{"compound": "Cr3(P2O7)2", "space_group": "P-1", "method": "r2SCAN+U shifted to the HSE06 gap", "direct absorption edge (α = 1 μm⁻¹) [eV]": 3.70, "calculated energy difference ΔE (absorption onset minus band gap) [eV]": 1.06, "direct absorption edge (α = 10 μm⁻¹) [eV]": 6.08, "direct contribution to the absorption coefficient at 589 nm [per μm]": 0.00, "maximum theoretical PV efficiency for a 0.5-micrometer-thick absorber (direct absorption only) [%]": 0.6}
{"compound": "ZrSnO4", "space_group": "Cmmm", "method": "r2SCAN shifted to the HSE06 gap", "direct absorption edge (α = 1 μm⁻¹) [eV]": 4.61, "calculated energy difference ΔE (absorption onset minus band gap) [eV]": 0.71, "direct absorption edge (α = 10 μm⁻¹) [eV]": 6.28, "direct contribution to the absorption coefficient at 589 nm [per μm]": 0.00, "maximum theoretical PV efficiency for a 0.5-micrometer-thick absorber (direct absorption only) [%]": 0.0}
{"compound": "AgV2O6H", "space_group": "C2/c", "method": "r2SCAN shifted to the HSE06 gap", "direct absorption edge (α = 1 μm⁻¹) [eV]": 3.26, "calculated energy difference ΔE (absorption onset minus band gap) [eV]": 0.14, "direct absorption edge (α = 10 μm⁻¹) [eV]": 3.38, "direct contribution to the absorption coefficient at 589 nm [per μm]": 0.00, "maximum theoretical PV efficiency for a 0.5-micrometer-thick absorber (direct absorption only) [%]": 2.4}
{"compound": "C24H26N8", "space_group": "P-1", "method": "r2SCAN+rVV10 shifted to the HSE06 gap", "direct absorption edge (α = 1 μm⁻¹) [eV]": 3.85, "calculated energy difference ΔE (absorption onset minus band gap) [eV]": 0.12, "direct absorption edge (α = 10 μm⁻¹) [eV]": 4.43, "direct contribution to the absorption coefficient at 589 nm [per μm]": 0.00, "maximum theoretical PV efficiency for a 0.5-micrometer-thick absorber (direct absorption only) [%]": 0.2}
{"compound": "cesium neodymium niobium oxide CsNdNb2O7", "space_group": "P4/mmm", "method": "r2SCAN shifted to the HSE06 gap", "remark": "4f levels left out", "direct absorption edge (α = 1 μm⁻¹) [eV]": 4.31, "calculated energy difference ΔE (absorption onset minus band gap) [eV]": 1.39, "direct absorption edge (α = 10 μm⁻¹) [eV]": 5.06, "direct contribution to the absorption coefficient at 589 nm [per μm]": 0.00, "maximum theoretical PV efficiency for a 0.5-micrometer-thick absorber (direct absorption only) [%]": 0.1}
{"compound": "zirconium vanadium oxide ZrVO4", "space_group": "C2/m", "method": "r2SCAN+U shifted to the HSE06 gap", "direct absorption edge (α = 1 μm⁻¹) [eV]": 3.13, "calculated energy difference ΔE (absorption onset minus band gap) [eV]": 0.03, "direct absorption edge (α = 10 μm⁻¹) [eV]": 5.15, "direct contribution to the absorption coefficient at 589 nm [per μm]": 0.00, "maximum theoretical PV efficiency for a 0.5-micrometer-thick absorber (direct absorption only) [%]": 3.1}
{"compound": "LiEuO2", "space_group": "Pnma", "method": "r2SCAN shifted to the HSE06 gap", "direct absorption edge (α = 1 μm⁻¹) [eV]": 3.64, "calculated energy difference ΔE (absorption onset minus band gap) [eV]": 0.35, "direct absorption edge (α = 10 μm⁻¹) [eV]": 3.77, "direct contribution to the absorption coefficient at 589 nm [per μm]": 0.00, "maximum theoretical PV efficiency for a 0.5-micrometer-thick absorber (direct absorption only) [%]": 0.8}
{"compound": "K3Np(PO4)2", "space_group": "P21/m", "method": "r2SCAN shifted to the HSE06 gap", "direct absorption edge (α = 1 μm⁻¹) [eV]": 4.14, "calculated energy difference ΔE (absorption onset minus band gap) [eV]": 0.22, "direct absorption edge (α = 10 μm⁻¹) [eV]": 5.78, "direct contribution to the absorption coefficient at 589 nm [per μm]": 0.00, "maximum theoretical PV efficiency for a 0.5-micrometer-thick absorber (direct absorption only) [%]": 0.0}
{"compound": "lead cadmium chloride Pb3CdCl8", "space_group": "C222", "method": "r2SCAN+rVV10 shifted to the HSE06 gap", "direct absorption edge (α = 1 μm⁻¹) [eV]": 3.64, "calculated energy difference ΔE (absorption onset minus band gap) [eV]": 0.04, "direct absorption edge (α = 10 μm⁻¹) [eV]": 3.93, "direct contribution to the absorption coefficient at 589 nm [per μm]": 0.00, "maximum theoretical PV efficiency for a 0.5-micrometer-thick absorber (direct absorption only) [%]": 0.8}
{"compound": "Ga(NH3)2Cl3", "space_group": "C2/m", "method": "r2SCAN+rVV10 shifted to the HSE06 gap", "direct absorption edge (α = 1 μm⁻¹) [eV]": 5.39, "calculated energy difference ΔE (absorption onset minus band gap) [eV]": 0.55, "direct absorption edge (α = 10 μm⁻¹) [eV]": 6.09, "direct contribution to the absorption coefficient at 589 nm [per μm]": 0.00, "maximum theoretical PV efficiency for a 0.5-micrometer-thick absorber (direct absorption only) [%]": 0.0}
{"compound": "Rb2HoYS4", "space_group": "P2/m", "method": "r2SCAN+rVV10 shifted to the HSE06 gap", "remark": "4f levels left out", "direct absorption edge (α = 1 μm⁻¹) [eV]": 3.90, "calculated energy difference ΔE (absorption onset minus band gap) [eV]": 0.67, "direct absorption edge (α = 10 μm⁻¹) [eV]": 3.96, "direct contribution to the absorption coefficient at 589 nm [per μm]": 0.00, "maximum theoretical PV efficiency for a 0.5-micrometer-thick absorber (direct absorption only) [%]": 0.1}
{"compound": "rubidium lanthanum manganese sulfide RbLaMnS3", "space_group": "Cmcm", "method": "r2SCAN+rVV10 shifted to the HSE06 gap", "direct absorption edge (α = 1 μm⁻¹) [eV]": 3.34, "calculated energy difference ΔE (absorption onset minus band gap) [eV]": 0.31, "direct absorption edge (α = 10 μm⁻¹) [eV]": 3.75, "direct contribution to the absorption coefficient at 589 nm [per μm]": 0.00, "maximum theoretical PV efficiency for a 0.5-micrometer-thick absorber (direct absorption only) [%]": 1.9}
{"compound": "sodium lead uranium chloride Na2PbUCl8", "space_group": "P2/m", "method": "r2SCAN+U shifted to the HSE06 gap", "direct absorption edge (α = 1 μm⁻¹) [eV]": 3.95, "calculated energy difference ΔE (absorption onset minus band gap) [eV]": 1.14, "direct absorption edge (α = 10 μm⁻¹) [eV]": 5.04, "direct contribution to the absorption coefficient at 589 nm [per μm]": 0.00}
{"compound": "double perovskite Sr2InSbO6", "method": "r2SCAN shifted to the HSE06 gap", "direct absorption edge (α = 1 μm⁻¹) [eV]": 4.09, "calculated energy difference ΔE (absorption onset minus band gap) [eV]": 0.53, "direct absorption edge (α = 10 μm⁻¹) [eV]": 4.51, "direct contribution to the absorption coefficient at 589 nm [per μm]": 0.00, "maximum theoretical PV efficiency for a 0.5-micrometer-thick absorber (direct absorption only) [%]": 0.0}
{"compound": "C5H8N2S", "space_group": "Cmcm", "method": "r2SCAN+rVV10 shifted to the HSE06 gap", "direct absorption edge (α = 1 μm⁻¹) [eV]": 4.51, "calculated energy difference ΔE (absorption onset minus band gap) [eV]": 0.38, "direct absorption edge (α = 10 μm⁻¹) [eV]": 4.69, "direct contribution to the absorption coefficient at 589 nm [per μm]": 0.00, "maximum theoretical PV efficiency for a 0.5-micrometer-thick absorber (direct absorption only) [%]": 0.0}
{"compound": "Cs3Tm2YS6", "space_group": "C2/m", "method": "r2SCAN+rVV10 shifted to the HSE06 gap", "remark": "4f levels left out", "direct absorption edge (α = 1 μm⁻¹) [eV]": 3.67, "calculated energy difference ΔE (absorption onset minus band gap) [eV]": 0.64, "direct absorption edge (α = 10 μm⁻¹) [eV]": 3.83, "direct contribution to the absorption coefficient at 589 nm [per μm]": 0.00, "maximum theoretical PV efficiency for a 0.5-micrometer-thick absorber (direct absorption only) [%]": 0.5}
{"compound": "RbK2AmV2O8", "space_group": "P-3m1", "method": "r2SCAN shifted to the HSE06 gap", "direct absorption edge (α = 1 μm⁻¹) [eV]": 3.17, "calculated energy difference ΔE (absorption onset minus band gap) [eV]": 0.05, "direct absorption edge (α = 10 μm⁻¹) [eV]": 3.21, "direct contribution to the absorption coefficient at 589 nm [per μm]": 0.00, "maximum theoretical PV efficiency for a 0.5-micrometer-thick absorber (direct absorption only) [%]": 1.7}
{"compound": "TlPaOBr4", "space_group": "C2/m", "method": "r2SCAN+rVV10 shifted to the HSE06 gap", "direct absorption edge (α = 1 μm⁻¹) [eV]": 3.54, "calculated energy difference ΔE (absorption onset minus band gap) [eV]": 0.23, "direct absorption edge (α = 10 μm⁻¹) [eV]": 4.02, "direct contribution to the absorption coefficient at 589 nm [per μm]": 0.00, "maximum theoretical PV efficiency for a 0.5-micrometer-thick absorber (direct absorption only) [%]": 1.0}
{"compound": "BaMn2O(PO4)2", "space_group": "C2", "method": "r2SCAN+U shifted to the HSE06 gap", "direct absorption edge (α = 1 μm⁻¹) [eV]": 3.42, "calculated energy difference ΔE (absorption onset minus band gap) [eV]": 0.10, "direct absorption edge (α = 10 μm⁻¹) [eV]": 4.09, "direct contribution to the absorption coefficient at 589 nm [per μm]": 0.00, "maximum theoretical PV efficiency for a 0.5-micrometer-thick absorber (direct absorption only) [%]": 1.4}
{"compound": "AlSiS3", "space_group": "P-31m", "method": "r2SCAN+rVV10 shifted to the HSE06 gap", "direct absorption edge (α = 1 μm⁻¹) [eV]": 3.56, "calculated energy difference ΔE (absorption onset minus band gap) [eV]": 0.46, "direct absorption edge (α = 10 μm⁻¹) [eV]": 3.89, "direct contribution to the absorption coefficient at 589 nm [per μm]": 0.00, "maximum theoretical PV efficiency for a 0.5-micrometer-thick absorber (direct absorption only) [%]": 1.3}
{"compound": "lithium plutonium molybdenum oxide Li2PuMo2O10", "space_group": "P-1", "method": "r2SCAN shifted to the HSE06 gap", "direct absorption edge (α = 1 μm⁻¹) [eV]": 3.79, "calculated energy difference ΔE (absorption onset minus band gap) [eV]": 0.35, "direct absorption edge (α = 10 μm⁻¹) [eV]": 4.38, "direct contribution to the absorption coefficient at 589 nm [per μm]": 0.00, "maximum theoretical PV efficiency for a 0.5-micrometer-thick absorber (direct absorption only) [%]": 0.4}
{"compound": "aluminum oxide Al2O3", "space_group": "Pm", "method": "r2SCAN shifted to the HSE06 gap", "direct absorption edge (α = 1 μm⁻¹) [eV]": 6.74, "calculated energy difference ΔE (absorption onset minus band gap) [eV]": 0.47, "direct absorption edge (α = 10 μm⁻¹) [eV]": 7.65, "direct contribution to the absorption coefficient at 589 nm [per μm]": 0.00, "maximum theoretical PV efficiency for a 0.5-micrometer-thick absorber (direct absorption only) [%]": 0.0}
{"compound": "gadolinium tantalum oxide GdTa3O9", "space_group": "C2/m", "method": "r2SCAN shifted to the HSE06 gap", "direct absorption edge (α = 1 μm⁻¹) [eV]": 4.66, "calculated energy difference ΔE (absorption onset minus band gap) [eV]": 0.64, "direct absorption edge (α = 10 μm⁻¹) [eV]": 5.23, "direct contribution to the absorption coefficient at 589 nm [per μm]": 0.00, "maximum theoretical PV efficiency for a 0.5-micrometer-thick absorber (direct absorption only) [%]": 0.0}
{"compound": "Rb2ThI5Br", "space_group": "I4mm", "method": "r2SCAN+rVV10 shifted to the HSE06 gap", "direct absorption edge (α = 1 μm⁻¹) [eV]": 3.95, "calculated energy difference ΔE (absorption onset minus band gap) [eV]": 0.17, "direct absorption edge (α = 10 μm⁻¹) [eV]": 4.21, "direct contribution to the absorption coefficient at 589 nm [per μm]": 0.00, "maximum theoretical PV efficiency for a 0.5-micrometer-thick absorber (direct absorption only) [%]": 0.1}
{"compound": "RbNa2SbF6", "space_group": "R3", "method": "r2SCAN shifted to the HSE06 gap", "direct absorption edge (α = 1 μm⁻¹) [eV]": 6.03, "calculated energy difference ΔE (absorption onset minus band gap) [eV]": 0.07, "direct absorption edge (α = 10 μm⁻¹) [eV]": 6.18, "direct contribution to the absorption coefficient at 589 nm [per μm]": 0.00, "maximum theoretical PV efficiency for a 0.5-micrometer-thick absorber (direct absorption only) [%]": 0.0}
{"compound": "Ca3GeCl8", "space_group": "R-3m", "method": "r2SCAN+rVV10 shifted to the HSE06 gap", "direct absorption edge (α = 1 μm⁻¹) [eV]": 4.92, "calculated energy difference ΔE (absorption onset minus band gap) [eV]": 0.27, "direct absorption edge (α = 10 μm⁻¹) [eV]": 4.98, "direct contribution to the absorption coefficient at 589 nm [per μm]": 0.00, "maximum theoretical PV efficiency for a 0.5-micrometer-thick absorber (direct absorption only) [%]": 0.0}
{"compound": "K2TlBiF6", "space_group": "R3", "method": "r2SCAN shifted to the HSE06 gap with spin–orbit coupling", "direct absorption edge (α = 1 μm⁻¹) [eV]": 4.90, "calculated energy difference ΔE (absorption onset minus band gap) [eV]": 0.22, "direct absorption edge (α = 10 μm⁻¹) [eV]": 5.07, "direct contribution to the absorption coefficient at 589 nm [per μm]": 0.00, "maximum theoretical PV efficiency for a 0.5-micrometer-thick absorber (direct absorption only) [%]": 0.0}
{"compound": "RbSeH·H2O", "space_group": "Cmc21", "method": "r2SCAN+rVV10 shifted to the HSE06 gap", "direct absorption edge (α = 1 μm⁻¹) [eV]": 4.64, "calculated energy difference ΔE (absorption onset minus band gap) [eV]": 0.54, "direct absorption edge (α = 10 μm⁻¹) [eV]": 5.47, "direct contribution to the absorption coefficient at 589 nm [per μm]": 0.00, "maximum theoretical PV efficiency for a 0.5-micrometer-thick absorber (direct absorption only) [%]": 0.0}
{"compound": "CaCl2", "space_group": "P42/mnm", "method": "r2SCAN+rVV10 shifted to the HSE06 gap", "direct absorption edge (α = 1 μm⁻¹) [eV]": 7.43, "calculated energy difference ΔE (absorption onset minus band gap) [eV]": 0.51, "direct absorption edge (α = 10 μm⁻¹) [eV]": 7.80, "direct contribution to the absorption coefficient at 589 nm [per μm]": 0.00, "maximum theoretical PV efficiency for a 0.5-micrometer-thick absorber (direct absorption only) [%]": 0.0}
{"compound": "MgSeO4", "space_group": "Cmce", "method": "r2SCAN shifted to the HSE06 gap", "direct absorption edge (α = 1 μm⁻¹) [eV]": 5.97, "calculated energy difference ΔE (absorption onset minus band gap) [eV]": 0.74, "direct absorption edge (α = 10 μm⁻¹) [eV]": 6.44, "direct contribution to the absorption coefficient at 589 nm [per μm]": 0.00, "maximum theoretical PV efficiency for a 0.5-micrometer-thick absorber (direct absorption only) [%]": 0.0}
{"compound": "AlPSeS3", "space_group": "P1", "method": "r2SCAN shifted to the HSE06 gap", "direct absorption edge (α = 1 μm⁻¹) [eV]": 3.66, "calculated energy difference ΔE (absorption onset minus band gap) [eV]": 0.63, "direct absorption edge (α = 10 μm⁻¹) [eV]": 4.57, "direct contribution to the absorption coefficient at 589 nm [per μm]": 0.00, "maximum theoretical PV efficiency for a 0.5-micrometer-thick absorber (direct absorption only) [%]": 0.9}
{"compound": "FrLiMgSe2", "space_group": "I-4m2", "method": "r2SCAN+rVV10 shifted to the HSE06 gap", "direct absorption edge (α = 1 μm⁻¹) [eV]": 3.57, "calculated energy difference ΔE (absorption onset minus band gap) [eV]": 0.05, "direct absorption edge (α = 10 μm⁻¹) [eV]": 4.63, "direct contribution to the absorption coefficient at 589 nm [per μm]": 0.00, "maximum theoretical PV efficiency for a 0.5-micrometer-thick absorber (direct absorption only) [%]": 0.9}